Computed values

| Compound | Symmetry | Case | Theory | Remark | Result | measured |
|---|---|---|---|---|---|---|
| La4Cu5Sb8 | P4mm | - | DFT-r2SCAN | - | electrons per atom (filled shells, Sb 5s) 1.6; band centre from the Fermi level (filled shells, Sb 5s) -9.58 eV; electrons per atom (filled shells, Sb 5p) 3.6; band centre from the Fermi level (filled shells, Sb 5p) -3.05 eV | - |
| hexagonal GaAuSc | P-6m2 | - | DFT-r2SCAN | - | states at Fermi level with spin-orbit coupling 0.30 per eV per atom | - |
| theta-alumina | - | - | DFT-r2SCAN | - | density 3.62 g/cm³; energy above competing phases 21 meV/atom; cohesive energy 6.43 eV/atom | density 3.56 g/cm³ (θ, monoclinic); Al2O3 (phase not stated): cohesive energy 734.05 kcal/mol, or 6.3663 eV per atom (enthalpy of atomisation at 298.15 K) |
| Sc5S2 | C2/c | - | anisotropic Eliashberg theory in r2SCAN | - | superconducting temperature by anisotropic Eliashberg theory in r2SCAN, with any correction for spin-orbit coupling 1.7 K | - |
| carbon nitride imide (C2HN3) | - | absolute temperature 300 K | DFT-r2SCAN | - | lattice thermal conductivity within one 100 nm grain (b) 48 W/(m K) | - |
| monoclinic Sc2CaSe4 | P2/m | absolute temperature 600 K | r2SCAN+rVV10 | - | frequency below which heat is carried in 100 nm grains (50%) 79 cm-1; frequency below which heat is carried in 100 nm grains (90%) 167 cm-1 | - |
| orthorhombic CdLiK2Br5 | Cmc2_1 | - | r2SCAN+rVV10 | - | mean Bader charge (K) 0.85 e; mean Bader charge (Li) 0.89 e; mean Bader charge (Cd) 1.09 e; mean Bader charge (Br) -0.73 e | - |
| orthorhombic Cu4CaSr3O8 | Pmmm | - | r2SCAN+U | - | energy above hull 25 meV/atom; density 5.54 g/cm³ | - |
| hexagonal Hf4SiC2P | P-6m2 | - | DFT-r2SCAN | - | bulk modulus 179 GPa | - |
| tetragonal Ag3NaCs4F12 | I4/mmm | - | DFT-HSE06 | - | calculated band gap 1.55 eV | - |
| hexagonal Au11Pt4Ba3 (21-31) surface | P-62m | - | DFT-r2SCAN | - | surface energy 1.00 J/m2 | - |
| tetragonal Au4Mg2Ca | I4/mmm | - | PBEsol+SOC | - | phonon energy below which half of the resistivity at 77 K lies 7.4 meV | - |
| MnCoAl5 | P4/mmm | - | DFT-r2SCAN | - | energy of formation -0.28 eV/atom | - |
| rhombohedral Hf3N | R-3c | single manganese impurity atom | DFT-r2SCAN | - | heat of solution of Mn 1.25 eV; heat of solution of Mn at saturation 1.51 eV; change of volume by one atom of Mn -5.7 Å³ | - |
| TiCr2RuC2 | P63/mmc | - | DFT-r2SCAN | doubtful: it includes the strain energy of another functional's geometry | energy of formation -0.20 eV/atom | - |
| CaZrGeO5 | P-1 | electrons | HSE06+SOC | - | highest power factor over relaxation time (300 K) 3.0 ×10¹⁰ W/(m K² s); highest power factor over relaxation time (600 K) 7.9 ×10¹⁰ W/(m K² s); highest power factor over relaxation time (900 K) 14 ×10¹⁰ W/(m K² s) | - |
| rhombohedral CaCO3(0001) covered by monoclinic MnPS3(001) | - | - | r2SCAN+rVV10 | - | work of separation 0.356 J/m²; shortest distance across 2.99 Å; interface dipole 0.109 eV | - |
| rhombohedral MoMn2N | R3m | biaxially strained by -2% in the (11-20) plane | DFT-r2SCAN | doubtful | energy relative to the unstrained cell 6.083 meV/atom; mean in-plane stress, positive in tension -2.732 GPa | - |
| monoclinic Pd4CuSe | C2/m | - | TM | doubtful: it includes the strain energy of another functional's geometry | energy of formation -0.09 eV/atom | - |
| tetragonal MgEr2Ge2 | P4/mbm | - | DFT-r2SCAN | metallic, and in good metals electrons carry most of the heat | electronic thermal conductivity by Wiedemann Franz at 300 K 23 W/(m K); bulk over shear modulus 1.26; longitudinal sound speed 4.67 km/s; transverse sound speed 2.89 km/s; mean sound speed 3.19 km/s; Debye temperature 341 K; minimum lattice thermal conductivity 0.75 W/(m K) | - |
| triclinic Ca8Ni15O40B | P1 | - | r2SCAN+U | - | density 3.77 g/cm³; energy above competing phases 157 meV/atom | - |
| rhombohedral GaAu2Ge | R3m | - | DFT-r2SCAN | - | colour CIELAB (L*) 92; colour CIELAB (a*) 0.00; colour CIELAB (b*) 3; colour CIELAB (C*) 3 | - |
| tetragonal AuTiSc2O | P4/mmm | - | DFT-r2SCAN | - | states at the Fermi level 0.33 per eV per atom | - |
| AgSc(SeO3)2 | Pnma | - | DFT-HSE06 | - | calculated least direct gap 5.32 eV; calculated band gap with spin-orbit coupling 5.13 eV | - |